Computed values

Ca2Rh5ZnP2 (calcium rhodium zinc phosphide) in P4/mbm
functional: DFT (r2SCAN)
(ρλ)_max (worst transport axis): 64.0 ×10⁻¹⁶ Ω m²

Ca-Ag-Ga compound Ca2Ag3Ga2 in C2/m
functional: DFT (r2SCAN)
(ρλ)_max (worst transport axis): 41.5 ×10⁻¹⁶ Ω m²

Sc-Rh-Ag compound Sc5Rh4Ag in P4/mmm
functional: DFT (r2SCAN)
(ρλ)_max (worst transport axis): 16.8 ×10⁻¹⁶ Ω m²

ordered CaPt2Ge0.5Si1.5 in P-4m2
functional: DFT (r2SCAN)
(ρλ)_max (worst transport axis): 74.2 ×10⁻¹⁶ Ω m²